Calculated properties

Crystal  Symmetry  Method  Remark  Net moment [μB/formula unit]
NiTlF3  P63/mmc  PBE  -  0.00
Ir3CaGe2  P6/mmm  r2SCAN  -  0.00
TcTi2La4O12  R-3  r2SCAN+U  -  0.00
MnIr  Cmmm  PBEsol  not the ground state  1.35
Nb2CrTaV2C6  C2  r2SCAN+SOC  not the ground state  2.08
Mg4SrGe  Cmcm  r2SCAN  -  0.00
Hf2ScCN2  Pmma  r2SCAN  -  0.00
AlAuSr  P213  r2SCAN  -  0.00